Simulation summary

Compound	Symmetry	Theory	Result
Ru3VHf2Si3	No. 38	SevenNet-0 (machine-learned potential)	conventional cell volume (18 atoms) 271.5 Å³
Ba2B6O13H4	No. 4	LAK	cell volume V (50 atoms) 504.0 Å³
CoSrF6	No. 166	r²SCAN	unit-cell volume (hexagonal axes) 302.4 Å³; number of formula units Z 3; volume per atom 12.60 Å³
CrB-type IrTh	-	PBEsol	unit cell volume 181.8 Å³; number of formula units Z 4